Computed values

Compound, Space group, Case, Theory, Result
ordered Ta2.5Nb0.5C2, #83, pressurized to 1.5 GPa, PBEsol+DMFT, coefficient of the T-linear term in the electronic heat capacity 5.435 mJ/(mol K²)
NbZnPt2, #123, -, PBEsol+DMFT, coefficient of the T-linear term in the electronic heat capacity 8.652 mJ/(mol K²)
Zn3MnF8, #8, -, r²SCAN+U, molar heat capacity at constant volume at 50 K 62 J/(mol K); molar heat capacity at constant volume at 100 K 143 J/(mol K); molar heat capacity at constant volume at 200 K 228 J/(mol K); molar heat capacity at constant volume at 298 K 260 J/(mol K); molar heat capacity at constant volume at 600 K 288 J/(mol K); molar heat capacity at constant volume at 1000 K 295 J/(mol K)
Mn2NiRh5B2, #127, -, r2SCAN, distance to the convex hull 0.0 meV atom⁻¹; cohesive energy per atom 5.47 eV/atom; N(EF) 0.46 per eV per atom; unenhanced Sommerfeld coefficient γ 10.8 mJ/(mol K²); crystal density 9.54 g cm⁻³
Ni2ZnSn, #225, -, r2SCAN, distance to the convex hull 74 meV atom⁻¹; cohesive energy per atom 3.67 eV/atom; N(EF) 0.42 per eV per atom; unenhanced Sommerfeld coefficient γ 3.96 mJ/(mol K²); crystal density 9.33 g cm⁻³; formation energy per atom including spin-orbit coupling -0.158 eV/atom
Ti3C2N, #71, "(0 1 0)-oriented surface, thickness t = 4.3 Å", PBEsol+DMFT, coefficient of the T-linear term in the electronic heat capacity 4.764 mJ/(mol K²)
FeCoIr2, #123, -, r2SCAN, distance to the convex hull 64 meV atom⁻¹; cohesive energy per atom 5.97 eV/atom; N(EF) 0.61 per eV per atom; unenhanced Sommerfeld coefficient γ 5.76 mJ/(mol K²); crystal density 15.89 g cm⁻³; formation energy per atom including spin-orbit coupling -0.056 eV/atom
V3GaN, #63, -, PBEsol+DMFT, coefficient of the T-linear term in the electronic heat capacity 13.980 mJ/(mol K²)